Simulation summary

Crystal; Symmetry; Method; Result
orthorhombic Cs₂ZnH₄; Pnma; DFT-r2SCAN; "electron mass (along b) 0.59 m_e; electron mass (along a) 0.60 m_e; electron mass (along c) 0.97 m_e"
tetragonal NaCuPS₄; I4/mcm; DFT-r2SCAN; "electron mass (in the ab plane) 1.7 m_e; electron mass (along c) 0.77 m_e"
monoclinic Tl₂BiPuS₄; P2/m; r²SCAN+rVV10; "electron mass (at 5° from [101]) 0.24 m_e; electron mass (along b) 0.27 m_e; electron mass (at 10° from [10−1]) 1.5 m_e"
FrCeCdSe3; Cmcm; r²SCAN+rVV10; "electron mass (along a) 12 m_e; electron mass (along c) 25 m_e"
trigonal CsRb(BH₄)₂; P3̄m1; DFT-r2SCAN; "electron mass (in the ab plane) 0.69 m_e; electron mass (along c) 0.57 m_e"
α-formamidinium tin iodide; Amm2; DFT-r2SCAN; "electron mass (along a) 0.11 m_e; electron mass (along c) 0.82 m_e; electron mass (along b) 0.88 m_e"
monoclinic Sr₂CePaO₆; P2₁/c; DFT-r2SCAN; "electron mass (at 13° from a) 15 m_e; electron mass (at 13° from the normal to the ab plane) 42 m_e"
monoclinic Ag₂SiS₃; Cc; DFT-r2SCAN; "electron mass (at 3° from c) 0.21 m_e; electron mass (along b) 0.24 m_e; electron mass (at 3° from the normal to the bc plane) 0.29 m_e"
monoclinic CsAgPmCl₅; C2/c; r²SCAN+rVV10; "electron mass (at 15° from the normal to the ab plane) 0.52 m_e; electron mass (along b) 0.85 m_e; electron mass (at 15° from a) 1.1 m_e"
trigonal Bi₄As₂Se₃; P3̄m1; r²SCAN+rVV10; "electron mass (in the ab plane) 0.092 m_e; electron mass (along c) 3.4 m_e"
Cs4LiPu3O12; Fmm2; DFT-r2SCAN; "electron mass (along a) 1.4 m_e; electron mass (along b) 19 m_e"
triclinic Hg₂SnBr₆; P1̄; r²SCAN+rVV10; "electron mass (at 15° from [1−10]) 0.57 m_e; electron mass (at 16° from [110]) 1.2 m_e; electron mass (at 4° from the normal to the ab plane) 9.5 m_e"
monoclinic Rb₂Cu₃NpF₁₂; C2; r²SCAN+rVV10; "electron mass (along a) 3.8 m_e; electron mass (along b) 4.8 m_e"
K3SmDy2S6; C2/m; r²SCAN+rVV10; "electron mass (along b) 0.49 m_e; electron mass (along a) 0.49 m_e; electron mass (normal to the ab plane) 0.72 m_e"
rhombohedral aluminum carbide; -; DFT-r2SCAN; "electron mass (in the ab plane) 0.28 m_e; electron mass (along c) 1.1 m_e"
Cs2LiMnS4; Fddd; r²SCAN+rVV10; "electron mass (along b) 3.3 m_e; electron mass (along a) 4.5 m_e; electron mass (along c) 10 m_e"
β-iron(II) molybdate; -; r²SCAN+U; "electron mass (along b) 2.0 m_e; electron mass (at 8° from a) 16 m_e"
monoclinic Na₃Fe₅O₉; C2/c; r²SCAN+U; electron mass (along c) 13 m_e
monoclinic SnGe₂As₃; C2/m; r²SCAN+rVV10; "electron mass (at 12° from the normal to the bc plane) 0.082 m_e; electron mass (along b) 0.10 m_e; electron mass (at 12° from c) 0.24 m_e"
triclinic titanium(III) sulfate; P1̄; r²SCAN+U; "electron mass (at 9° from [1−1−1]) 7.4 m_e; electron mass (at 5° from [01−1]) 13 m_e; electron mass (at 3° from a) 37 m_e"
monoclinic NpI₂Br₂; P2/m; r²SCAN+rVV10; "electron mass (at 6° from [10−1]) 12 m_e; electron mass (at 8° from [101]) 27 m_e; electron mass (along b) 31 m_e"
OsOF5; Pna21; r²SCAN+rVV10; "electron mass (along c) 21 m_e; electron mass (along b) 27 m_e; electron mass (along a) 36 m_e"
KMg4As3; R-3m; r²SCAN+rVV10; "electron mass (in the ab plane) 0.22 m_e; electron mass (along c) 0.92 m_e"
Te3Br; P-1; r²SCAN+rVV10; "electron mass (at 5° from [111]) 0.15 m_e; electron mass (at 11° from [1−1−1]) 1.2 m_e; electron mass (along [01−1]) 2.0 m_e"
AgS2O6Cl2; P-1; r²SCAN+rVV10; electron mass (along a) 3.2 m_e
Li7NbN4; P42/nmc; DFT-r2SCAN; "electron mass (in the ab plane) 0.85 m_e; electron mass (along c) 1.1 m_e"
rhombohedral PbLa₂Br₂; R3̄m; r²SCAN+rVV10; "electron mass (in the ab plane) 0.32 m_e; electron mass (along c) 1.8 m_e"
fresnoite (Ba₂TiSi₂O₈); -; DFT-r2SCAN; electron mass (in the ab plane) 3.0 m_e
triclinic KCu₅V₃O₁₃; P1̄; DFT-r2SCAN; "electron mass (at 3° from [110]) 2.6 m_e; electron mass (at 20° from [1−10]) 6.4 m_e"
monoclinic Li₂PaTe₃; C2/m; r²SCAN+rVV10; "electron mass (at 12° from [101]) 2.7 m_e; electron mass (along b) 4.2 m_e; electron mass (at 13° from [10−1]) 5.9 m_e"
monoclinic LaBiO₂Se; P2₁/m; DFT-r2SCAN; "electron mass (along b) 0.51 m_e; electron mass (at 4° from the normal to the bc plane) 1.2 m_e; electron mass (at 4° from c) 2.1 m_e"
Nb9O21(AsO4); C2; DFT-r2SCAN; "electron mass (along b) 2.4 m_e; electron mass (across that direction) 1.1 m_e"